First-principles data

With r2SCAN+rVV10, we obtain for antifluorite rubidium monoxide an electrons per atom (filled shells, Rb 4p) of 6.0, a band centre from the valence band top (filled shells, Rb 4p) of -11.06 eV, an electrons per atom (filled shells, O 2p) of 5.4 and a band centre from the valence band top (filled shells, O 2p) of -0.32 eV.

With DFT (r2SCAN), we obtain for Sc2FePt3Si4 (P-4m2) a sizes of spin moments (with spin-orbit coupling, Fe) of 2.21 μB.

With DFT (r2SCAN), we obtain for Mg3Ir5Si2 (P4/mbm) a colour CIELAB (L*) of 77, a colour CIELAB (a*) of 0.00, a colour CIELAB (b*) of 7 and a colour CIELAB (C*) of 7.

Calculations on a random alloy of Zn0.2Mg1.8PN3 (Cmc21) with hybrid DFT (HSE06) yield a gaps to the conduction edge at other points (near k = (1, 0.27, 0.29)) of 5.38 eV.

Calculations on orthorhombic yttrium nickelate with DFT (r2SCAN) yield a largest atomic moment of 1.32 μB, a magnetisation of 0.22 T and a lead of parallel spins over the best other order of 11 meV per magnetic atom. When YNiO3 (phase not stated) is measured, the ordered moment is 1.4 μB (for Ni, Ni2+ site, expanded octahedra, neutron diffraction).

With DFT (r2SCAN), we obtain for Sr2Mg3Pd4 (Cmce) a states at the Fermi level of 0.33 per eV per atom.

Calculations on Ga2NpF6 (P-3m1) with hybrid DFT (HSE06) yield a calculated band gap of 1.8 eV.

Calculations on Mg2InTaO6 (R3) with DFT (r2SCAN) (remark: signs depend on the cell's orientation) yield an electrons' part of the Pockels coefficient (r33) of 1.32 pm/V, an electrons' part of the Pockels coefficient (r51) of 0.12 pm/V, an electrons' part of the Pockels coefficient (r22) of -0.37 pm/V, an electrons' part of the Pockels coefficient (r13) of 0.12 pm/V, an electrons' part of the Pockels coefficient (r11) of -0.18 pm/V and an electrons' part of the Pockels coefficient (r41) of 0.00 pm/V.

Calculations on Hf2ZrPd4As4 (Pm) with hybrid DFT (HSE06) yield a calculated band gap with spin-orbit coupling of 0.00 eV.

Calculations on Cu2SnF8 (C2/m) with DFT (r2SCAN) yield a net moment of 0.0 μB/atom.

With DFT (r2SCAN), we obtain for SrAu2SnGe (P4/nmm) a bulk modulus of 75 GPa.

Calculations on crystalline Mo3ScN4 on amorphous Al2O3 with 7 O/nm² between them with r2SCAN with HSE06 band edges (remark: a learned potential made the glass; doubtful) yield a hole barrier of 2.369 eV.

Calculations on Ba5Nd8Mn4O21 (I4/m) with r2SCAN+U yield a bulk over shear modulus of 2.16, a longitudinal sound speed of 5.30 km/s, a transverse sound speed of 2.83 km/s, a mean sound speed of 3.17 km/s, a Debye temperature of 375 K and a minimum lattice thermal conductivity of 0.97 W/(m K).

Calculations on beta-Ga2Se3 (Cc) with r2SCAN + SOC yield a undoped Seebeck coefficient (best conducting, 900 K) of -462 μV/K, a undoped Seebeck coefficient (second, 900 K) of -832 μV/K and a undoped Seebeck coefficient (third, 900 K) of -763 μV/K.

Calculations on In_Si at the C54-TiSi2(111)/Si(001) interface (1.12 × 10¹⁴ atoms per square centimeter) with hybrid DFT (HSE06) (remark: a nearly equal site gives another shift; an idealized interface; the same calculation in r2SCAN failed its lab check) yield an energy relative to the main interface site (in place of Si, in the interior of Si) of 1.33 eV, an energy relative to the main interface site (in place of Si, in the third atomic layer of Si) of 0.53 eV, an energy relative to the main interface site (in place of Si, in the second atomic layer of Si) of 0.00 eV, an energy relative to the main interface site (in place of Si, in the first atomic layer of Si) of 0.07 eV and an energy relative to the main interface site (in place of Si, in the interior of C54-TiSi2) of 1.67 eV.

Calculations on Ag2Au8Zn3 (Cmmm) with DFT (r2SCAN) yield a states at Fermi level with spin-orbit coupling of 0.27 per eV per atom.

Calculations on C11H16Cl3N5Pd (P-1) with r2SCAN+rVV10 yield a volume of 10 Å³/atom.

With PET-OMat-S (machine-learned potential), we obtain for PdAuZn10 (C2/m) a lowest optical phonon at the zone centre (negative if imaginary) of 42.82 cm⁻¹.

With DFT (r2SCAN), we obtain for V2Ru5Ir (Amm2) an energy of formation of -0.2 eV/atom.

With r2SCAN+D3(BJ), we obtain for NaH2I (P2_1/m) a mean electron mass of 0.54 m_e.

Calculations on Sr3CuAg2As3 (R32) (at 6 GPa) with PET-OMat-S (machine-learned potential) yield a lowest optical phonon at the zone centre (negative if imaginary) of 56.14 cm⁻¹.

With DFT (r2SCAN), we obtain for the O_N–H_i pair in beta-silicon nitride (remark: the host may rearrange around O_N–H_i(0)) a binding energy (positive if they attract) (O_N(+1) + H_i(-1) → O_N–H_i(0)) of 2.68 eV.

With PET-OMAD-S (machine-learned potential), we obtain for SnSi4C3Ge2 (Imm2) (remark: doubtful: it includes the strain energy of another functional's geometry) an energy of formation of 0.2 eV/atom.

With MACE-MPA-0 (machine-learned potential), we obtain for AuGaSnSe4 (I-4) a shear modulus (Hill average) of 13.44 GPa, a Young's modulus (Hill average) of 35.01 GPa, an elastic constant C11 of 40.97 GPa, an elastic constant C12 of 20.91 GPa, an elastic constant C13 of 25.16 GPa and an elastic constant C33 of 41.43 GPa.

With DFT (r2SCAN), we obtain for Pt2AlSn (P2_1/m) a states at Fermi level with spin-orbit coupling of 0.32 per eV per atom.

Calculations on Y2BeO4 (Pnma) with hybrid DFT (HSE06) yield a calculated least direct gap of 5.76 eV and a calculated band gap with spin-orbit coupling of 5.76 eV.

With r2SCAN+rVV10, we obtain for hexagonal CaIn2P2 (0001)/orthorhombic Cs2S3 (110) a work of separation of 0.61 J/m², a shortest distance across of 2.58 Å and an interface dipole of 1.72 eV.

With DFT (r2SCAN), we obtain for La4MgNi2 (Cc) a states at the Fermi level of 0.94 per eV per atom.

With r2SCAN+D3(BJ), we obtain for C28H24N2O4S4 (P-1) (at 1.5 GPa) a longest distance from C to its first shell of neighbours of 1.479 Å.

With DFT (r2SCAN), we obtain for LaAuOSe (Cmme) a highest polar longitudinal frequency of 514 cm-1.

With DFT (r2SCAN), we obtain for Li3BrICl (Cc) ((100) plane strained biaxially by +0.75%) a lowest optical phonon at the zone centre (negative if imaginary) of 38.20 cm⁻¹, a mean electronic relative permittivity of 2.745 and a long-wavelength refractive index (mean over directions) of 1.657.

Calculations on NiBi3 (Pnma) with r2SCAN+rVV10 yield a wavelength (dip in reflectance) of 540 nm and a reflectance (dip in reflectance) of 56 %.